Calculated properties

Ra2CaPoO6 (space group Fm-3m); r²SCAN; volume of the conventional unit cell: 654.0 Å³; number of atoms in the cell: 40